Simulation summary

formula; space group; theory; lowest optical phonon at the zone centre (negative if imaginary) [cm⁻¹]
CsKH2I4; I422; LDA; 17.87